Simulation summary

r2SCAN gives AlZnSr2 [Amm2] a CIELAB a* − b* of 16.5.

PBEsol predicts that sudburyite (PdSb) [P63/mmc] (wavelength: 633, thickness: 10) has a CIELAB a* − b* of -13.2.

r2SCAN predicts that GaPdBa [Pnma] has a CIELAB a* − b* of -5.4.